yttrium ruthenium beryllium boride (Y2Ru2BeB3) in Pc, no. 7; r2SCAN; N_B,p(EF) 0.129 per eV per atom of any kind
rhenium boride (ReB2) in R-3m, no. 166; r2SCAN; N_B,p(EF) 0.044 per eV per atom of any kind